First-principles data

## ZrV$_2$Te$_4$ [Cm]
DFT (PBEsol) results
unit-cell volume (14 atoms): 334.7 Å³
volume per atom: 23.91 Å³

## Fe$_2$CoPd [P4/mmm]
DFT (PBE) results
volume of the unit cell (4 atoms): 50.77 Å³
volume per atom: 12.69 Å³

## SrCaFePbO$_6$ [F$\bar{4}$3m]
DFT (PBEsol) results
cell volume V: 510.3 Å³
number of atoms in the cell: 40

## ZnAlBiS [R3m]
PET-OMAD-S (machine-learned potential) results
volume of the unit cell (hexagonal axes): 305.5 Å³
number of atoms in the cell: 12

## Li$_4$NiCo$_3$(PO$_4$)$_4$ [Pm]
r²SCAN+U results
volume of the unit cell: 281.4 Å³
number of formula units Z: 1

## Mn$_5$CoGa$_2$ [I$\bar{4}$2d]
r2SCAN meta-GGA results
unit cell volume: 414.7 Å³
number of formula units Z: 4

## Cd$_3$MgO [Pm$\bar{3}$m]
OFR2 results
volume of the conventional unit cell (5 atoms): 99.17 Å³

## Al4Te2SeS [R3m]
vdW-DF-C09 results
cell volume V (hexagonal axes): 646.5 Å³
number of formula units Z: 3